DFT results

Task: estimate the PBEsol result for Mn5B2Ga in I4/mcm.
Answer: unit-cell volume (Z = 4) 318.0 Å³ and volume per atom 9.936 Å³

Q: What does r2SCAN give for Hg2Ge2PAs3 in P1?
A: The volume of the unit cell is 394.4 Å³ and the number of formula units Z is 2.

Task: estimate the PBEsol result for MgZn2Ge3 in Cmmm.
Answer: unit cell volume (12 atoms) 207.0 Å³

Q: What does PBEsol give for delafossite CoPdO2 in R-3m?
A: The unit cell volume (hexagonal axes) is 121.0 Å³ and the number of formula units Z is 3.

Task: estimate the PBE0-1/3 result for high-cristobalite AlPO4.
Answer: cell volume V (Z = 4) 413.4 Å³

Q: What does PET-MAD-S 1.6 (machine-learned potential) give for In4AlN2Sb3 in R3m?
A: The cell volume (hexagonal axes) is 756.4 Å³ and the number of atoms in the cell is 30.

Q: What does r²SCAN+rVV10 give for Ga4GeN5 in I-4?
A: The cell volume V is 231.0 Å³ and the number of atoms in the cell is 20.

Task: estimate the r2SCAN result for Pb2TiOF6 in P1.
Answer: cell volume (20 atoms) 288.6 Å³

Q: What does MACE-MPA-0 (machine-learned potential) give for Sr2BO3Br in P321?
A: The unit cell volume is 159.2 Å³ and the number of formula units Z is 1.

Q: What does PBE+D3(BJ) give for Cs2AgInCl6 double perovskite?
A: The volume of the conventional unit cell is 1160 Å³, the number of formula units Z is 4 and the volume per atom is 29.00 Å³.

Q: What does PET-OMAD-S (machine-learned potential) give for LiCN in Pnma?
A: The unit-cell volume is 203.1 Å³, the number of atoms in the cell is 12 and the volume per atom is 16.92 Å³.

Task: estimate the PBEsol result for Sc2ZnAl in Cmmm.
Answer: conventional cell volume (8 atoms) 147.1 Å³